Crystal	Symmetry	Method	Result
Li2Ni3C	P4332	DFT-PBE	unit cell volume 234.0 Å³; number of atoms in the cell 24
WC-type NbN	P-6m2	MACE-MPA-0 (machine-learned potential)	cell volume (Z = 1) 21.83 Å³
B2 ScRu	-	BEEF-vdW	unit cell volume 33.30 Å³; number of atoms in the cell 2
dhcp Pd	P63/mmc	LDA+SOC	unit-cell volume (4 atoms) 56.75 Å³
NiIr3Si2	Pmc21	DFT (r2SCAN)	unit cell volume (Z = 2) 155.3 Å³
Ga2AlSbAs2	Cm	PET-MAD-S 1.6 (machine-learned potential)	volume of the conventional unit cell 297.1 Å³; number of atoms in the cell 12
Y4CSeS2	P2/m	PET-MAD-S 1.6 (machine-learned potential)	cell volume (8 atoms) 167.5 Å³
Mn4Pd8MgInBi2	C2/m	DFT-PBEsol	unit cell volume 520.1 Å³; number of atoms in the cell 32
Ba2CaO3	Immm	WC	cell volume V (Z = 2) 220.9 Å³
B2 TiAu	-	CHGNet 0.3.0 (machine-learned potential)	unit-cell volume (2 atoms) 34.66 Å³
MoO2F	Cm	r2SCAN+U	unit cell volume (16 atoms) 232.3 Å³
CaMg4Pd	Pmma	DFT (r2SCAN)	volume of the conventional unit cell 281.8 Å³; number of formula units Z 2
ordered W0.5Mo0.5S2	P-6m2	optB88-vdW	unit cell volume 110.4 Å³; number of atoms in the cell 6; volume per atom 18.41 Å³
Nb2B3	Imm2	MS2	volume of the conventional unit cell 106.3 Å³; number of formula units Z 2
W2MoGeC4	P3m1	r2SCAN+rVV10	conventional cell volume (Z = 1) 100.0 Å³
As4O3S3	C2	PBE+D3	unit cell volume 423.4 Å³; number of atoms in the cell 20
ScAl2N3	P63mc	MACE-MPA-0 (machine-learned potential)	unit cell volume (Z = 2) 142.6 Å³
Sn3S2Se	Immm	MACE-MPA-0 (machine-learned potential)	unit cell volume (Z = 2) 312.6 Å³; volume per atom 26.05 Å³
Sr2BeAs2	Cmc21	PET-OMat-S (machine-learned potential)	cell volume V 539.3 Å³; number of atoms in the cell 20
Ca2H3NO6	P-62m	r2SCAN+D3(BJ)-ATM	conventional cell volume (Z = 1) 114.4 Å³
Ge4S3Te	C2/m	PET-OMAD-S (machine-learned potential)	volume of the unit cell 330.9 Å³; number of formula units Z 2; volume per atom 20.68 Å³
Ti2CdPb	P4/mmm	PET-OMAD-S (machine-learned potential)	volume of the unit cell 75.30 Å³; number of atoms in the cell 4
Ti3SnN	Pm-3m	DFT-PBE	cell volume (5 atoms) 74.60 Å³; volume per atom 14.92 Å³
Ta2NbSiC4	P3m1	DFT-PBEsol	cell volume V 103.9 Å³; number of atoms in the cell 8